Simulation summary

Cd4HgZnS6 in P3m1 by PET-OMAD-S (machine-learned potential) (remark: without LO-TO splitting) => top zone-centre optical mode 317 cm-1